DFT (LDA) run on Cd6TeSe5 in Cm, no. 8 (remark: doubtful: it includes the strain energy of another functional's geometry) finished: CdSe–CdTe mixing energy (R3m endmembers as reference) = 8.755 meV atom⁻¹